At the r2SCAN+rVV10 level, amorphous Ge22As44Se34 (remark: a learned potential made the glass; this method failed its lab check; its conductivities tend to be low) shows a Allen-Feldman thermal conductivity (600 K) of 0.169 W/(m K).
At the HISS level, Zr4Ti4SiGe3 [I4mm] shows a density of states within about 0.4 eV of the Fermi level of 0.566 states/eV per atom and an energy of mixing from ZrTiSi and ZrTiGe in the P4/nmm structure of -0.309 meV/atom.
At the DFT (r2SCAN) level, nickel aluminum silicide (Ni2AlSi) [P63/mmc] shows a plasma energy of 5.9 eV, a root mean square Fermi speed of 0.78 ×10⁶ m/s, a coupling weighted logarithmic mean phonon energy of 26 meV, a coupling weighted root mean square phonon energy of 31 meV, a lambda times mean square phonon energy of 170 meV² and a phonon energy below which half of lambda lies of 26 meV.
At the HSE06 + SOC level, holes in warwickite-type MgScO(BO3) shows a Seebeck coefficient at 300 K (doping 1e+18 per cm³) of 693 μV/K, a Seebeck coefficient at 300 K (doping 1e+19 per cm³) of 495 μV/K, a Seebeck coefficient at 300 K (doping 1e+20 per cm³) of 298 μV/K and a Seebeck coefficient at 300 K (doping 1e+21 per cm³) of 109 μV/K.